LiFe2OF5 (Pc) was studied in PBE+U, where its unit cell volume equals 204.5 Å³ and its number of atoms in the cell equals 18.
Rb2InBr5 (P4/mmm) was studied in B3LYP, where its unit cell volume equals 342.8 Å³ and its number of atoms in the cell equals 8.
NaBeSi3P5 (C2/c) was studied in r2SCAN+rVV10, where its cell volume V equals 3046 Å³, its number of atoms in the cell equals 160 and its volume per atom equals 19.04 Å³.
BSiGeP (Cc) was studied in HSE12, where its volume of the conventional unit cell (Z = 4) equals 252.3 Å³.
Within SG4, BaSeAsPO8 (Cm) is found to have a conventional cell volume of 347.1 Å³ and a number of atoms in the cell of 24.
Within r2SCANh, HgGaO2 (C2/m) is found to have a volume of the conventional unit cell of 215.7 Å³ and a number of formula units Z of 4.
Within DFT-r2SCAN, half-Heusler ScAuSn (F-43m) is found to have a volume of the unit cell (12 atoms) of 270.1 Å³ and a volume per atom of 22.51 Å³.
MnAl2 (P4/mmm) was studied in DFT (LDA), where its unit cell volume equals 45.12 Å³, its number of atoms in the cell equals 3 and its volume per atom equals 15.04 Å³.
Within DFT-PBEsol, Ba2Pt4Sn3Bi (P-4m2) is found to have a conventional cell volume (Z = 1) of 242.0 Å³.
BaLu2O4 (Cmcm) was studied in DFT-r2SCAN, where its cell volume equals 420.0 Å³, its number of atoms in the cell equals 28 and its volume per atom equals 15.00 Å³.
Within DFT-r2SCAN, La3Ag2In9 (Immm) is found to have a unit cell volume of 721.6 Å³, a number of atoms in the cell of 28 and a volume per atom of 25.77 Å³.
Sn3Si5 (I-42m) was studied in SevenNet-0 (machine-learned potential), where its unit cell volume equals 405.5 Å³ and its number of atoms in the cell equals 16.
Within DFT-PBE, spinel CdIn2O4 (Fd-3m) is found to have a unit cell volume of 808.6 Å³ and a number of atoms in the cell of 56.
delafossite ScCuO2 (R-3m) was studied in DFT-PBEsol, where its volume of the unit cell (hexagonal axes) equals 151.3 Å³ and its number of formula units Z equals 3.
Within DFT-r2SCAN, MnZn6Ga6 (C2/m) is found to have a volume of the conventional unit cell of 411.1 Å³ and a number of formula units Z of 2.
Within DFT-PBE, zinc-blende HgSe (F-43m) is found to have a unit cell volume (8 atoms) of 245.3 Å³ and a volume per atom of 30.66 Å³.
Within DFT-r2SCAN, BeSnP2 (I-42d) is found to have a conventional cell volume (Z = 4) of 317.9 Å³.
MgHF (Pmn21) was studied in DFT-PBEsol, where its volume of the conventional unit cell (6 atoms) equals 63.32 Å³.
Within r2SCAN+U, Cs6Ni5O9(O2) (P-1) is found to have a volume of the conventional unit cell (Z = 2) of 975.9 Å³ and a volume per atom of 22.18 Å³.
K3TaO4 (Pnma) was studied in r2SCAN+rVV10, where its volume of the conventional unit cell equals 559.0 Å³, its number of atoms in the cell equals 32 and its volume per atom equals 17.47 Å³.
In3Ga3P4As2 (P3m1) was studied in DFT-r2SCAN, where its volume of the unit cell equals 285.9 Å³ and its number of formula units Z equals 1.
Within DFT-r2SCAN, KNa2AsS4 (I-42m) is found to have a unit cell volume (16 atoms) of 415.7 Å³.
Within DFT (LDA), Y2LaCu (P4mm) is found to have a conventional cell volume of 103.1 Å³, a number of atoms in the cell of 4 and a volume per atom of 25.78 Å³.
MgCu2SiS2Se2 (C2) was studied in PET-MAD-S 1.6 (machine-learned potential), where its unit-cell volume equals 323.0 Å³, its number of formula units Z equals 2 and its volume per atom equals 20.19 Å³.